formula & space group & functional & electrons per atom (filled shells, Pt 5d) & band centre from the Fermi level (filled shells, Pt 5d) [eV] & electrons per atom (filled shells, Rh 4d) & band centre from the Fermi level (filled shells, Rh 4d) [eV] & electrons per atom (filled shells, In 5s) & band centre from the Fermi level (filled shells, In 5s) [eV] \\
\hline
InPt2Rh & I-4m2 & r2SCAN & 9.0 & -3.30 & 8.4 & -2.23 & 1.1 & -6.75 \\